Crystal	Symmetry	Functional	⟨q_Bader⟩(Zr) [e]	⟨q_Bader⟩(Pd) [e]	⟨q_Bader⟩(Zn) [e]
tetragonal ZnPdZr₆	I4/mmm	r2SCAN	0.43	-1.58	-0.97